| compound | space group | expt. | theory | result |
|---|---|---|---|---|
| Ca2Au4InGe3 | No. 115 | - | r²SCAN | E_hull 53 meV per atom; cohesive energy per atom 3.68 eV/atom; Fermi-level density of states 0.36 per eV per atom; γ_bare 8.4 mJ/(mol K²); calculated density 9.39 g cm⁻³; formation energy per atom including spin-orbit coupling -0.504 eV/atom |
| LaY4Sc2 | No. 1 | - | r²SCAN | E_hull 82 meV per atom; cohesive energy per atom 3.99 eV/atom; Fermi-level density of states 1.11 per eV per atom; γ_bare 18.34 mJ/(mol K²); calculated density 4.37 g cm⁻³ |
| CoSbSe | No. 31 | CoSbSe (marcasite type, Pnnm): density 7.68 g/cm³ (298 K, X-ray density) | r²SCAN | E_hull 0.0 meV per atom; cohesive energy per atom 3.57 eV/atom; Fermi-level density of states 0.11 per eV per atom; γ_bare 0.81 mJ/(mol K²); calculated density 7.74 g cm⁻³; formation energy per atom including spin-orbit coupling -0.298 eV/atom |
| ZrTiCS | No. 164 | - | r²SCAN | E_hull 35 meV per atom; cohesive energy per atom 6.69 eV/atom; Fermi-level density of states 0.19 per eV per atom; γ_bare 1.76 mJ/(mol K²); calculated density 5.43 g cm⁻³ |
| ScZrRh6 | No. 194 | - | r²SCAN | E_hull 34 meV per atom; cohesive energy per atom 5.95 eV/atom; Fermi-level density of states 0.97 per eV per atom; γ_bare 18.32 mJ/(mol K²); calculated density 10.4 g cm⁻³ |
| Pt6AgZn | No. 123 | - | r²SCAN | E_hull 36 meV per atom; cohesive energy per atom 4.99 eV/atom; Fermi-level density of states 0.79 per eV per atom; γ_bare 14.80 mJ/(mol K²); calculated density 18.34 g cm⁻³; formation energy per atom including spin-orbit coupling -0.160 eV/atom |
| Y3MgIr2PtZn2 | No. 38 | - | r²SCAN | E_hull 8 meV per atom; cohesive energy per atom 4.94 eV/atom; Fermi-level density of states 0.59 per eV per atom; γ_bare 12.51 mJ/(mol K²); calculated density 9.44 g cm⁻³; formation energy per atom including spin-orbit coupling -0.808 eV/atom |
| La3MgN | No. 47 | - | r²SCAN+rVV10 | E_hull 64 meV per atom; cohesive energy per atom 4.53 eV/atom; Fermi-level density of states 0.98 per eV per atom; γ_bare 11.55 mJ/(mol K²); calculated density 5.45 g cm⁻³ |
| SrPd2InGa2 | No. 164 | - | r²SCAN | E_hull 60 meV per atom; cohesive energy per atom 3.65 eV/atom; Fermi-level density of states 0.28 per eV per atom; γ_bare 4.02 mJ/(mol K²); calculated density 7.33 g cm⁻³ |
| ScZrNi2Sn2 | No. 160 | - | r²SCAN | E_hull 9 meV per atom; cohesive energy per atom 4.95 eV/atom; Fermi-level density of states 0.59 per eV per atom; γ_bare 8.28 mJ/(mol K²); calculated density 7.09 g cm⁻³; formation energy per atom including spin-orbit coupling -0.692 eV/atom |
| InSb2Se | P21/m | - | r²SCAN+rVV10 | E_hull 71 meV per atom; cohesive energy per atom 2.99 eV/atom; Fermi-level density of states 0.22 per eV per atom; γ_bare 2.08 mJ/(mol K²); calculated density 6.36 g cm⁻³; formation energy per atom including spin-orbit coupling -0.255 eV/atom |
| ScZr2In | No. 63 | - | r²SCAN | E_hull 60 meV per atom; cohesive energy per atom 4.72 eV/atom; Fermi-level density of states 0.76 per eV per atom; γ_bare 7.12 mJ/(mol K²); calculated density 6.29 g cm⁻³ |
| Nb2VSn | No. 131 | - | r²SCAN | E_hull 44 meV per atom; cohesive energy per atom 5.36 eV/atom; Fermi-level density of states 1.31 per eV per atom; γ_bare 12.36 mJ/(mol K²); calculated density 8.27 g cm⁻³; formation energy per atom including spin-orbit coupling -0.156 eV/atom |
| LaPt2 | No. 63 | LaPt2 (Fd-3m): Sommerfeld coefficient 1.17 mJ/(mol K²) (low-temperature heat capacity) | r²SCAN | E_hull 29 meV per atom; cohesive energy per atom 6.24 eV/atom; Fermi-level density of states 0.41 per eV per atom; γ_bare 2.85 mJ/(mol K²); calculated density 13.82 g cm⁻³; formation energy per atom including spin-orbit coupling -1.098 eV/atom |
| CaPd2 | No. 194 | - | r²SCAN | E_hull 23 meV per atom; cohesive energy per atom 4.12 eV/atom; Fermi-level density of states 0.31 per eV per atom; γ_bare 2.22 mJ/(mol K²); calculated density 7.44 g cm⁻³ |
| YCo2Ga | R-3m | - | r²SCAN | E_hull 147 meV per atom; cohesive energy per atom 4.34 eV/atom; Fermi-level density of states 0.50 per eV per atom; γ_bare 4.72 mJ/(mol K²); calculated density 6.37 g cm⁻³ |
| Pd2Pt5Sn | Pbam | - | r²SCAN | E_hull 15 meV per atom; cohesive energy per atom 5.21 eV/atom; Fermi-level density of states 0.78 per eV per atom; γ_bare 14.64 mJ/(mol K²); calculated density 17.33 g cm⁻³; formation energy per atom including spin-orbit coupling -0.212 eV/atom |
| Co2PtSi2 | P4/mbm | - | r²SCAN | E_hull 124 meV per atom; cohesive energy per atom 5.29 eV/atom; Fermi-level density of states 0.43 per eV per atom; γ_bare 5.05 mJ/(mol K²); calculated density 10.51 g cm⁻³; formation energy per atom including spin-orbit coupling -0.383 eV/atom |
| Sc2In3Al | Cmmm | - | r²SCAN | E_hull 40 meV per atom; cohesive energy per atom 3.58 eV/atom; Fermi-level density of states 0.48 per eV per atom; γ_bare 6.72 mJ/(mol K²); calculated density 5.98 g cm⁻³ |
| LaCo2In5 | No. 71 | - | r²SCAN | E_hull 125 meV per atom; cohesive energy per atom 3.35 eV/atom; Fermi-level density of states 0.47 per eV per atom; γ_bare 8.80 mJ/(mol K²); calculated density 7.92 g cm⁻³ |
| NiPt6Au | P4/mmm | - | r²SCAN | E_hull 35 meV per atom; cohesive energy per atom 5.29 eV/atom; Fermi-level density of states 0.94 per eV per atom; γ_bare 17.68 mJ/(mol K²); calculated density 19.67 g cm⁻³; formation energy per atom including spin-orbit coupling -0.014 eV/atom |
| V8C3N2 | No. 12 | - | r²SCAN | E_hull 85 meV per atom; cohesive energy per atom 6.14 eV/atom; Fermi-level density of states 0.66 per eV per atom; γ_bare 20.2 mJ/(mol K²); calculated density 5.90 g cm⁻³ |
| Tl2In2Se3 | No. 12 | - | r²SCAN+rVV10 | E_hull 5 meV per atom; cohesive energy per atom 3.15 eV/atom; Fermi-level density of states 0.008 per eV per atom; γ_bare 0.133 mJ/(mol K²); calculated density 6.80 g cm⁻³; formation energy per atom including spin-orbit coupling -0.525 eV/atom |
| La8Ni2C | No. 12 | - | r²SCAN | E_hull 43 meV per atom; cohesive energy per atom 4.54 eV/atom; Fermi-level density of states 0.99 per eV per atom; γ_bare 25.7 mJ/(mol K²); calculated density 6.18 g cm⁻³ |